First-principles data

Boltzmann equation in r2SCAN, with Zn's mass set to 24.3 gives triclinic ordered Cd<sub>0.5</sub>Zn<sub>0.5</sub>CO<sub>3</sub> (P-1, No. 2) (temperature: 300, mass of: Zn, mass: 24.3) a wave-like tunneling fraction of the lattice thermal conductivity at 300 K from the Boltzmann transport equation in r2SCAN with the mass of one element altered of 24 %, a r2SCAN BTE 4ph share of heat-carrying phonon scattering at T = 300 K with mass substitution on one element of 10 % and a phonon mean free path at 50% cumulative lattice thermal conductivity at 300 K (BTE, r2SCAN, one element's mass changed) of 14.9 nm.

Boltzmann equation in r2SCAN, with Ra's mass set to 137 predicts that cubic Ra<sub>2</sub>DyBiO<sub>6</sub> (Fm-3m, No. 225) (temperature: 300, mass of: Ra, mass: 137.0) has a wave-like tunneling fraction of the lattice thermal conductivity at 300 K from the Boltzmann transport equation in r2SCAN with the mass of one element altered of 7 %, a r2SCAN BTE 4ph share of heat-carrying phonon scattering at T = 300 K with mass substitution on one element of 21 % and a phonon mean free path at 50% cumulative lattice thermal conductivity at 300 K (BTE, r2SCAN, one element's mass changed) of 10.8 nm.

Boltzmann equation in r2SCAN, with Y's mass set to 175 gives orthorhombic LuYAl₂O₆ (Pmc2₁, no. 26) (temperature: 300, grain: 20, mass of: Y, mass: 175.0) a wave-like tunneling fraction of the lattice thermal conductivity at 300 K from the Boltzmann transport equation in r2SCAN with the mass of one element altered of 5 %, a r2SCAN BTE 4ph share of heat-carrying phonon scattering at T = 300 K with mass substitution on one element of 5 %, a phonon mean free path at 50% cumulative lattice thermal conductivity at 300 K (BTE, r2SCAN, one element's mass changed) of 96.8 nm and a direction-averaged κ<sub>L</sub> (20 nm grains, 300 K, r²SCAN phonon BTE, one element's mass changed) of 3.60 W/m-K.